Compound	Symmetry	Functional	Remark	Result
SnTaS3Se	P3m1	rVV10	-	cell volume V 135.7 Å³; number of formula units Z 1; volume per atom 22.61 Å³
Ta₂VC₃	I4/mmm	DFT (PBE)	-	cell volume V 126.6 Å³; number of atoms in the cell 12; volume per atom 10.55 Å³
Ti₃TaZn₂	P3̄m1	HSE06 hybrid DFT	-	cell volume V 96.73 Å³; number of atoms in the cell 6; volume per atom 16.12 Å³
ZrTe₃ (zirconium tritelluride)	P2₁/m	r2SCAN+D3(BJ)	-	cell volume V (Z = 2) 234.5 Å³; volume per atom 29.32 Å³
TlNO₃ (thallium(I) nitrate)	R3m	HSE06 hybrid DFT	-	cell volume V (hexagonal axes, 15 atoms) 276.4 Å³
LaRh4P12	Im-3	DFT (PBE)	-	cell volume V (34 atoms) 537.9 Å³; volume per atom 15.82 Å³
Ca₂Mg₃Al	P6₃/mmc	r2SCAN+rVV10	-	cell volume V (12 atoms) 310.3 Å³
Ag4Pb	C2/m	MS-PBEl	doubtful: the cells may differ in a second way, such as a distortion that only some of them made, so their differences needn't come from the stated change	cell volume V 194.1 Å³; number of atoms in the cell 10
GaAlB2P4	P3m1	PET-MAD-S 1.6 (machine-learned potential)	-	cell volume V (8 atoms) 126.7 Å³; volume per atom 15.84 Å³
Sn₄Pb₂S₃Te₃	Pm	DFT (PBEsol)	-	cell volume V (12 atoms) 337.4 Å³; volume per atom 28.11 Å³
Sr₆YAl(BO₃)₆	R3̄	r2SCAN meta-GGA	-	cell volume V (hexagonal axes) 1164 Å³; number of formula units Z 3
ilmenite-type magnesium metastannate	R3̄	PET-MAD-S 1.6+D3(BJ) (machine-learned potential)	-	cell volume V (hexagonal axes) 335.5 Å³; number of formula units Z 6; volume per atom 11.18 Å³
GaB₅N₃P₃	Amm2	r2SCAN+D3(BJ)	-	cell volume V (Z = 2) 316.5 Å³
FeCoNiGa	F4̄3m	r2SCAN meta-GGA	-	cell volume V (16 atoms) 187.8 Å³
Sb₂Se₂Te	C2/m	HSE06+D3(BJ)	-	cell volume V (Z = 2) 268.4 Å³
VMn₃Ge₂C₂	P3m1	BEEF-vdW	-	cell volume V 91.48 Å³; number of formula units Z 1
Lu2Pd2Ge	Immm	DFT (PBEsol)	-	cell volume V (10 atoms) 191.3 Å³; volume per atom 19.13 Å³
Ge (germanium)	Ia3̄	DFT (PBEsol)	-	cell volume V (16 atoms) 335.4 Å³
NaCu2PSe4	I-42m	WC	-	cell volume V (16 atoms) 353.2 Å³; volume per atom 22.07 Å³
Hf₂TiSe₄Te₂	P3m1	PBE+D3(BJ)	-	cell volume V 220.7 Å³; number of formula units Z 1
AgGaSTe	R3m	SevenNet-l3i5 (machine-learned potential)	-	cell volume V (hexagonal axes, 12 atoms) 260.0 Å³
diamond cubic silicon	-	GFN1-xTB (tight binding)	-	cell volume V (8 atoms) 175.9 Å³
MgSb₄Te₄	R3̄m	r2SCAN+rVV10	-	cell volume V (hexagonal axes, 27 atoms) 860.5 Å³; volume per atom 31.87 Å³
RuCoAs	P4/nmm	PET-OMat-S (machine-learned potential)	-	cell volume V (Z = 2) 79.53 Å³